First-principles data

Within r2SCAN+rVV10, UPtCsSe3 (Cmcm, orthorhombic) is found to have a heat of formation of -1.25 eV/atom.
InPaBr6 (C2/m) was studied in r2SCAN+rVV10, where its heat of formation equals -1.37 eV/atom.
Bi2In4NiCuPd2 (P3m1, trigonal) (1/1 superlattice) was studied in AM05 (remark: doubtful: it includes the strain energy of another functional's geometry), where its heat of formation equals -0.14 eV/atom.
Within PBEsol, Bi5Pb2Ba4 (P2/m, monoclinic) is found to have a heat of formation of -0.67 eV/atom.